Simulation summary

At the DFT (PBEsol) level, Zn2Si2Bi3Sb in C2 shows a mean distance from the Zn site to its 4 nearest neighbours of 2.678 Å. At the HSE06 hybrid DFT level, vanadium on the Ga site in ordered Ga0.25Al0.75P in P-43m shows an emission width at 300 K (hole capture at charge -1) of 0.26 eV. At the r2SCAN meta-GGA level, BaCaSi in Pnma shows a rms displacement along one axis at 298 K (Ba) of 0.127 Å, a rms displacement along one axis at 298 K (Ca) of 0.114 Å and a rms displacement along one axis at 298 K (Si) of 0.110 Å. At the r2SCAN+rVV10 level, BaPtAgBi2 in P4/nmm shows an interband ε2 (3 eV) of 13 and an interband ε2 (5 eV) of 7.9. According to r2SCAN+U, monoclinic MnV2O6 has a mean on site force constant (Mn) of 121 N/m, a mean on site force constant (V) of 597 N/m and a mean on site force constant (O) of 238 N/m. At the r2SCAN with HSE06 band edges level, a Zn-on-Sr antisite defect (Zn_Sr) in SrZnF4 in I41/a (at the chemical potential limit most favorable to the defect) (remark: further charges may be stable) shows a formation energy with Fermi level in mid gap of 1.13 eV. At the a fit to the RPA's screening (on r2SCAN's bands) level, CaNiO3 in Cmcm shows an inverse range of the screening of 1.43 Å⁻¹. According to r2SCAN meta-GGA, Nb2PdPt3 in Pmm2 has an interband ε2 (3 eV) of 25 and an interband ε2 (5 eV) of 10. According to r2SCAN meta-GGA, Fr3Mg2F7 in I4/mmm has an electron density of states mass of 0.41 m_e, an effective density of conduction states at 300 K of 6.7e+18 per cm³, a distance to the next conduction band of 0.75 eV, a hole mass of 2.8 m_e, a hole density of states mass of 11 m_e and an effective density of valence states at 300 K of 9.5e+20 per cm³. According to r2SCAN meta-GGA, Na4Ga3Ge3O12Cl in P-43n (calculated at 600 K) has a frequency below which heat is carried in 100 nm grains (50%) of 43 cm-1 and a frequency below which heat is carried in 100 nm grains (90%) of 124 cm-1. According to r2SCAN meta-GGA, TiPd4Zn3 in I4/mmm has an elastic constant (C11) of 213 GPa, an elastic constant (C12) of 138 GPa, an elastic constant (C13) of 142 GPa, an elastic constant (C33) of 206 GPa, an elastic constant (C44) of 87.9 GPa and an elastic constant (C66) of 90.4 GPa. According to r2SCAN meta-GGA, MnRhGa2 in P4/mmm has a width of hyperbolic range of 0.00 eV and a mean interband ε2 from 800 to 2500 nm of 21. According to r2SCAN+U+rVV10, Na5TiCl8 in Cmmm has an electron density of states mass of 4.7 m_e, an effective density of conduction states at 300 K of 2.6e+20 per cm³, a distance to the next conduction band of its spin of 0.00 eV, a distance to the conduction bottom of the other spin of 0.66 eV, a hole mass of 11 m_e and a hole density of states mass of 6.5 m_e. At the r2SCAN+rVV10 level, CsNp2S5 in Immm shows a site moments (Np) of 2.77 μB. At the r2SCAN meta-GGA level, Fe2CoGe in P4/mmm (+0.5% isotropic strain within the (100) plane) shows a lattice constant c of 3.776 Å, a density of 8.221 g/cm³, a mean distance to the nearest neighbour of 2.551 Å, a shortest distance from Fe to its first shell of neighbours of 2.551 Å, a longest distance from Fe to its first shell of neighbours of 2.618 Å and a strain normal to the (100) plane of -0.649 %. At the r2SCAN meta-GGA level, the 119Sn Mössbauer spectrum of In7Sn4Bi in C2/m shows a mean isomer shift against CaSnO3 or SnO2 of 2.52 mm/s.